Calculated properties

formula, space group, functional, result
PtSi2, Cmce, r2SCAN, unit cell volume 371.3 Å³; number of atoms in the cell 24
Mg4Fe7V(SO4)8F8, P-1, r2SCAN+U, unit cell volume 727.2 Å³; number of formula units Z 1; volume per atom 12.12 Å³
LiGaTe2, P3m1, PET-OMat-S (machine-learned potential), unit cell volume (4 atoms) 110.7 Å³
NiPdIn4, P4/mmm, r2SCAN, unit cell volume (6 atoms) 123.9 Å³
Y2Mn3Te3O18, P321, r2SCAN+rVV10, unit cell volume 321.1 Å³; number of atoms in the cell 26
LiGeSb, F-43m, r2SCAN, unit cell volume (Z = 4) 249.4 Å³
In2Ga3As5, R3m, PBE, unit cell volume (hexagonal axes) 783.2 Å³; number of formula units Z 3
CaZn5, P6/mmm, PBEsol, unit cell volume 100.8 Å³; number of formula units Z 1; volume per atom 16.81 Å³